DFT results

At the hybrid DFT (HSE06) level, the (Ge_Ga–Ge_Ga) defect complex in GaN shows a net spin moment (charge +2) of 0 μB. According to hybrid DFT (HSE06), the (Cu_i–S_O) defect complex in alpha-quartz SiO2 (remark: S_O–Cu_i(+2) is lower with its parts further apart) has a net spin moment (charge +2) of 1 μB. At the hybrid DFT (HSE06) level, the (Au_Si–Al_Si) defect complex in Si shows a net spin moment (charge +1) of 1 μB, a net spin moment (charge -1) of 1 μB and a net spin moment (charge -2) of 0 μB. According to hybrid DFT (HSE06), the (In_Ga–Hf_Ga) defect complex in monoclinic Ga2O3 has a net spin moment (charge +1) of 0 μB. According to hybrid DFT (HSE06), the (Mg_Si–B_Si) defect complex in 4H-SiC (remark: B_Si–Mg_Si can rearrange into a lower defect) has a net spin moment (charge +1) of 2 μB, a net spin moment (charge -2) of 1 μB and a net spin moment (charge -3) of 0 μB. At the hybrid DFT (HSE06) level, the (Zr_Hf–C_O) defect complex in baddeleyite-type HfO2 (remark: C_O–Zr_Hf(+6) has rearranged away from the named sites; C_O–Zr_Hf(+6) may not be converged) shows a net spin moment (charge +6) of 0 μB. According to hybrid DFT (HSE06), the (H_i–N_O) defect complex in rhombohedral perovskite LaAlO3 has a net spin moment (charge +5) of 1 μB, a net spin moment (charge +4) of 0 μB, a net spin moment (charge 0) of 0 μB and a net spin moment (charge -2) of 0 μB. At the hybrid DFT (HSE06) level, Zr vacancy in monoclinic ZrO2 in P21/c (remark: the host may rearrange around v_Zr(-1); v_Zr can rearrange into a lower defect) shows a net spin moment (charge -1) of 1 μB. At the hybrid DFT (HSE06) level, the (N_O–Al_Ga) defect complex in InGaZnO4 in P2/m (an ordered alloy) (remark: Al_Ga–N_O(+5) may not be converged) shows a net spin moment (charge +5) of 0 μB. At the hybrid DFT (HSE06) level, the (Zr_In–Zn_In) defect complex in bixbyite In2O3 in Ia-3 shows a net spin moment (charge +2) of 2 μB, a net spin moment (charge +1) of 1 μB and a net spin moment (charge 0) of 0 μB. At the hybrid DFT (HSE06) level, the (N_C–B_C) defect complex in cubic diamond (C) shows a net spin moment (charge 0) of 0 μB and a net spin moment (charge -1) of 1 μB. At the hybrid DFT (HSE06) level, O_i in Ge shows a net spin moment (charge 0) of 0 μB.